| compound | symmetry | functional | result |
|---|---|---|---|
| Cu$_{2}$PtSn | #59 | r2SCAN meta-GGA | maximum ρλ over the transport axes 11.0 ×10⁻¹⁶ Ω m² |
| CsGa7 | R-3m | r2SCAN meta-GGA | maximum ρλ over the transport axes 213 ×10⁻¹⁶ Ω m² |
| Nb$_{2}$SnTa | #40 | r2SCAN meta-GGA | maximum ρλ over the transport axes 12.5 ×10⁻¹⁶ Ω m² |
| CrV3O10 | P-4m2 | r²SCAN+U+rVV10 | maximum ρλ over the transport axes 264 ×10⁻¹⁶ Ω m²; transport spin polarization P$_{t}$ 100 % |
| Ga$_{2}$Hf$_{2}$Sc | #127 | r2SCAN meta-GGA | maximum ρλ over the transport axes 21.0 ×10⁻¹⁶ Ω m²; transport spin polarization P$_{t}$ 48 % |
| CuIn8 | I4/mmm | r2SCAN meta-GGA | maximum ρλ over the transport axes 9.94 ×10⁻¹⁶ Ω m² |
| Ba$_{3}$Fe$_{2}$O$_{9}$Pd | #164 | r²SCAN+U | maximum ρλ over the transport axes 98.5 ×10⁻¹⁶ Ω m² |
| CoGe$_{3}$Hf$_{3}$ | #12 | r2SCAN meta-GGA | maximum ρλ over the transport axes 42.0 ×10⁻¹⁶ Ω m² |
| Sr2Pt4ZnGe3 | P-4m2 | r2SCAN meta-GGA | maximum ρλ over the transport axes 22.1 ×10⁻¹⁶ Ω m² |
| Au$_{4}$Ba$_{3}$Bi$_{2}$ | #12 | r²SCAN+rVV10 | maximum ρλ over the transport axes 382 ×10⁻¹⁶ Ω m² |
| Al$_{3}$Ga$_{2}$Zn$_{2}$ | #2 | r2SCAN meta-GGA | maximum ρλ over the transport axes 9.22 ×10⁻¹⁶ Ω m² |
| YB | P4/mmm | r2SCAN meta-GGA | maximum ρλ over the transport axes 53.0 ×10⁻¹⁶ Ω m²; transport spin polarization P$_{t}$ 4 % |